We ran DFT (r2SCAN) on monoclinic ScTa₆C₃S₆ [C2/m] and found that its mean Bader basin volume (Sc) is 10.3 Å³, its mean Bader basin volume (Ta) is 11.7 Å³, its mean Bader basin volume (C) is 11.8 Å³ and its mean Bader basin volume (S) is 23.3 Å³. We ran DFT (r2SCAN) on tetragonal TaPt₄Be₃ [P4/mmm] and found that its states at the Fermi level is 0.28 per eV per atom. When monoclinic Sr₄Ga(CN₂)N₃ [P2₁/c] is calculated with hybrid DFT (HSE06), the calculated least direct gap is 2.57 eV and the calculated band gap with spin-orbit coupling is 2.56 eV. When orthorhombic Cd₄Te₃S [Pmm2] is calculated with HSE06 with spin–orbit coupling, the undoped Seebeck coefficient (a, 600 K) is -254 μV/K, the undoped Seebeck coefficient (a, 900 K) is -194 μV/K, the undoped Seebeck coefficient (b, 600 K) is -964 μV/K, the undoped Seebeck coefficient (b, 900 K) is -647 μV/K, the undoped Seebeck coefficient (c, 600 K) is -765 μV/K and the undoped Seebeck coefficient (c, 900 K) is -505 μV/K. When monoclinic Mg₃(TeO₃)₂Br₂ [C2/m] is calculated with hybrid DFT (HSE06), the calculated least direct gap is 4.52 eV, the calculated band gap with spin-orbit coupling is 4.43 eV and the calculated least direct gap with spin-orbit coupling is 4.46 eV. When tetragonal FeCo₂Ni₉ [P4/mmm] (at 2 GPa) is calculated with DFT (LDA), the density of states within about 0.4 eV of the Fermi level is 1.247 states/eV per atom, the spin polarisation near the Fermi level is -63.61 %, the largest spin moment on one atom is 2.672 μB, the magnetocrystalline anisotropy (positive for an easy axis) is -0.020 meV/atom, the magnetocrystalline anisotropy per volume (positive for an easy axis) is -0.315 MJ/m³ and the orbital moment of the most magnetic element is 0.058 μB. We ran hybrid DFT (HSE06) on interstitial oxygen (Oᵢ) in triclinic Ga₇AlO₁₂ [P1̄] and found that its transition level above valence band (+2/+1) is 0.61 eV, its transition level below conduction band (+2/+1) is 3.77 eV, its transition level above valence band (+1/0) is 0.95 eV, its transition level below conduction band (+1/0) is 3.43 eV, its transition level above valence band (0/-2) is 3.35 eV and its transition level below conduction band (0/-2) is 1.03 eV. We ran hybrid DFT (HSE06) on the Cu 2p3/2 core level of rhombohedral CuRhF₆ [R3̄] and found that its binding energy from the valence band top is 928.65 eV. When PbBiMnO4 [P21/c] is calculated with r2SCAN+U, the magnetic moment is 0.00 μB per atom. When a germanium-site vacancy (V_Ge) in rhombohedral CuGeAsS [R3m] (in the growth that favours it most) is calculated with r2SCAN with HSE06 band edges (remark: further charges may be stable), the formation energy with Fermi level at valence band top (charge -2) is 2.20 eV. When stannite Cu₂ZnSiTe₄ is calculated with hybrid DFT (HSE06), the calculated least direct gap is 1.17 eV, the calculated band gap with spin-orbit coupling is 0.89 eV, the density is 5.64 g/cm³ and the energy above competing phases is -7 meV/atom. As measured, it has a band gap of 1.47 eV (stannite, 300 K, direct) and a density of 5.77 g/cm³ (stannite, 300 K, X-ray). We ran DFT (r2SCAN) on monoclinic SrCa₃Ir [C2/m] and found that its volume is 35.5 Å³ per atom. When tetragonal AgCu₂AlS₄ [I4̄2m] is calculated with DFT (r2SCAN), the resistivity from phonons at 300 K (in the basal plane) is 59.67 μΩ cm, the resistivity from phonons at 300 K (along c) is 74.23 μΩ cm, the electron-phonon coupling constant λ is 0.497 and the electrons' mean free path at 300 K is 3.732 nm. When monoclinic Ag₂ZnIn₂ [C2/c] is calculated with DFT (r2SCAN), the electrons per atom (filled shells, In 5p) is 2.4 and the band centre from the Fermi level (filled shells, In 5p) is -3.52 eV. When tetragonal Mg₄ScSe₅ [I4/mmm] is calculated with hybrid DFT (HSE06), the calculated band gap is 0.00 eV. When a random alloy of CuIn0.75Al0.25Te2 [I-42d] is calculated with hybrid DFT (HSE06), the calculated band gap with spin-orbit coupling is 1.12 eV and the calculated gap bowing is 0.24 eV. We ran r2SCAN+rVV10 on the TiAlN₂(001) [rock salt (100)]/Nb₂GaC(101̄0) interface and found that its work of separation is 1.86 J/m², its shortest distance across is 2.25 Å and its contact potential is -2.48 eV. When tetragonal NiSn₄ [P4/mmm] is calculated with DFT (r2SCAN), the states at Fermi level with spin-orbit coupling is 0.42 per eV per atom. We ran r2SCAN shifted to the HSE06 gap on In3GaO6 [Ia-3] and found that its onset of direct absorption at 10 per μm is 4.03 eV, its direct absorption at 589 nm is 0.00 per μm and its efficiency of an ideal solar cell 0.5 μm thick by direct absorption is 1.9 %. We ran DFT (r2SCAN) on rhombohedral Cs₂Rb₆K₆Si₄Te₃F₂₄ [R3̄m] and found that its formation energy is -2.97 eV per atom. We ran r2SCAN+U on orthorhombic BaCr₂RuO₆ [Pnma] and found that its volume is 14.0 Å³ per atom. We ran MACE-MPA-0+D3(BJ) (machine-learned potential) on rhombohedral Mg₂Ga₂O₅ [R3m] and found that its lowest optical phonon at the zone centre (negative if imaginary) is 68.66 cm⁻¹. We ran DFT (r2SCAN) on orthorhombic Li₂S [Pnma] and found that its electronic permittivity is 4.09, its ionic permittivity is 9.83, its refractive index is 2.02, its birefringence is 0.019, its reflectance below the gap is 0.114 and its electronic polarisability is 5.23 Å³ per formula unit. We ran DFT (r2SCAN) on tetragonal Hg₂Cd [I4/mmm] and found that its volume is 23.9 Å³ per atom. When the (100) surface plane of orthorhombic Ti₂GeSi₃ [Pmmn] (Ti₂GeSi₃-terminated, with Ti₂GeSi₃ beneath) is calculated with DFT (r2SCAN), the outer atoms move out from slab middle (Ti) is -0.12 Å and the outer atoms move out from slab middle (Ge) is 0.28 Å. When monoclinic NaFe(SO₄)F [C2/c] is calculated with r2SCAN+U, the energy above hull is 0.0 meV/atom and the density is 3.36 g/cm³. When tetragonal Be₂SSe [I4̄2d] is calculated with mBJ+SOC, the calculated smallest direct gap is 3.798 eV. When triclinic Dy₂Te₅O₁₃ [P1̄] is calculated with r2SCAN+rVV10, the mean Bader charge (Dy) is 2.28 e, the mean Bader charge (Te) is 2.41 e and the mean Bader charge (O) is -1.28 e. We ran r2SCAN with HSE06 band edges on a silicon-site vacancy (V_Si) in monoclinic CaAl₂SiO₆ [Cc] (in the growth that favours it most) (remark: further charges may be stable) and found that its formation energy with Fermi level at valence band top (charge +2) is 2.71 eV, its formation energy with Fermi level at valence band top (charge +1) is 3.30 eV, its formation energy with Fermi level at valence band top (charge 0) is 5.08 eV, its formation energy with Fermi level at valence band top (charge -1) is 7.32 eV, its formation energy with Fermi level at valence band top (charge -2) is 9.96 eV and its formation energy with Fermi level at valence band top (charge -3) is 12.97 eV. We ran hybrid DFT (HSE06) on VCrIr3Mn3 [P-6m2] (-2% uniaxial strain along [11-20]) (remark: doubtful: the cells may differ in a second way, such as a distortion that only some of them made, so their differences needn't come from the stated change) and found that its density of states within about 0.2 eV of the Fermi level is 0.603 states/eV per atom, its energy relative to the unstrained cell is -27.00 meV/atom and its uniaxial stress, positive in tension is -2.946 GPa. We ran DFT (r2SCAN) on Nb2Te2S [P21/m] and found that its density is 5.83 g/cm³, its energy above competing phases is 84 meV/atom, its cohesive energy is 4.81 eV/atom and its states at Fermi level is 0.19 per eV per atom. When interstitial Sb in MgAgSb [I-4c2] is calculated with hybrid DFT (HSE06) (remark: further charges may be stable), the transition level above valence band (0/-1) is 0.00 eV and the transition level below conduction band (0/-1) is 0.30 eV.